First-principles data

formula, symmetry, functional, E_hull [meV atom⁻¹], crystal binding energy relative to isolated atoms [eV/atom], ρ_calc [g cm⁻³]
Ru₆Ca₄O₁₉, I23, r2SCAN, 60, 5.17, 4.76
AsSe₂, C2, r2SCAN+rVV10, 15, 2.92, 4.87